Simulation summary

Pd2V3TeS6 (P-62m, hexagonal) by r2SCAN meta-GGA => net moment 0.00 μB per formula unit
Th2ScH6 (I4/mmm, tetragonal) by r2SCAN+rVV10 => net moment 0.00 μB per formula unit